First-principles data

With r2SCAN, we obtain for batisite (Na<sub>2</sub>BaTi<sub>2</sub>Si<sub>4</sub>O<sub>14</sub>) (space group Ima2) an average electronic dielectric constant of 3.09.
Calculations on Zr2Pd2GaSb (space group I-42d) with r2SCAN yield an average electronic dielectric constant of 18.92.
With r2SCAN, we obtain for MgCd7O8 (space group P3m1) an average electronic dielectric constant of 5.64.
With r2SCAN+rVV10 and r2SCAN, we obtain for monoclinic Hg<sub>2</sub>CdS<sub>3</sub> (space group Cc) an average electronic dielectric constant of 8.57.
With r2SCAN+rVV10 and r2SCAN, we obtain for CuPt-ordered In<sub>2</sub>AsP an average electronic dielectric constant of 11.07.
Calculations on tetragonal KAg<sub>2</sub>AsO<sub>4</sub> (space group I-42m) with r2SCAN yield an average electronic dielectric constant of 3.76.
With r2SCAN, we obtain for CrSi2 (space group Fddd) an average electronic dielectric constant of 29.70. When CrSi2 (P6222) is measured, the electronic permittivity is 30.
With r2SCAN, we obtain for tetragonal Zr<sub>2</sub>Pd<sub>2</sub>InBi (space group I-42d) an average electronic dielectric constant of 20.88.
With r2SCAN+rVV10 and r2SCAN, we obtain for tetragonal AgCuIn<sub>2</sub>Te<sub>4</sub> (space group I-4) an average electronic dielectric constant of 11.03.